DFT results

HfZrSi2As2 [P4mm, #99]; optB88-vdW; conventional cell volume 109.7 Å³; number of formula units Z 1; volume per atom 18.28 Å³
Mg3Zn2Se5 [I-4m2, #119]; r2SCAN+D3(BJ); unit cell volume (20 atoms) 488.2 Å³
D019 Co3Pt [P63/mmc, #194]; r²SCAN; cell volume V (Z = 2) 95.92 Å³
Ca2CuN [Cmcm, #63]; r²SCAN; unit cell volume (16 atoms) 304.8 Å³; volume per atom 19.05 Å³
Bi2ThO4Se [P4/mmm, #123]; r2SCAN+rVV10; volume of the unit cell (8 atoms) 136.6 Å³
LiBeGe [P-6m2]; GGA-PBE; unit-cell volume (3 atoms) 41.43 Å³
cesium calcium orthophosphate [P21/m, #11]; r²SCAN; volume of the unit cell (Z = 2) 240.7 Å³
ZrNbGe2Sb2 [P4mm, #99]; r2SCAN+D3(BJ); conventional cell volume 118.6 Å³; number of atoms in the cell 6; volume per atom 19.77 Å³
Zr3Ga2 [P4/mbm, #127]; GGA-PBEsol; unit cell volume (Z = 2) 193.4 Å³
YPtGe3 [I4mm, #107]; r²SCAN; unit cell volume 194.4 Å³; number of atoms in the cell 10
Li2PtGa [F-43m, #216]; r2SCAN+rVV10; unit cell volume 215.0 Å³; number of atoms in the cell 16
Pd2OsTe6 [P-31m]; r2SCAN+rVV10; cell volume (Z = 1) 219.6 Å³